Simulation summary

CuInGa4Te8 [P-42m] was studied in r2SCAN+rVV10 shifted to the HSE06 gap, where its static index of refraction (electronic only) equals 3.17, its ε_inf equals 10.0, its 589 nm refractive index equals 3.65, its Δn(λ → ∞) equals 0.056, its birefringence (λ = 589 nm) equals 0.505 and its absorption threshold for vertical transitions at α = 1 μm⁻¹ equals 1.22 eV.

Tl3Y3NpSe8 [R-3m] was studied in r2SCAN+rVV10 shifted to the HSE06 gap, where its static index of refraction (electronic only) equals 2.59, its ε_inf equals 6.69, its 589 nm refractive index equals 2.83, its Δn(λ → ∞) equals 0.002, its birefringence (λ = 589 nm) equals 0.064 and its absorption threshold for vertical transitions at α = 1 μm⁻¹ equals 2.19 eV.